{"compound": "Ba₃CaTc₂O₉", "space_group": "P3̄m1", "method": "DFT-r2SCAN", "atomic volume [Å³ per atom]": 14.0}
{"compound": "Fr2ZnGe", "space_group": "Cmcm", "method": "DFT-r2SCAN", "theoretical lowest direct bandgap [eV]": 0.34, "bandgap calculated with spin–orbit coupling (SOC) [eV]": 0.37, "theoretical minimum direct band gap with spin-orbit coupling [eV]": 0.37}
{"compound": "(101̄0) Zr₂Ga surface", "space_group": "P6₃/mmc", "system": "16.7 Å film", "method": "r2SCAN-L", "vacuum work function [eV]": 3.63}
{"compound": "Mg₂VBr₆", "space_group": "P3̄1m", "method": "r2SCAN+U+rVV10", "theoretical E_gap [eV]": 3.35}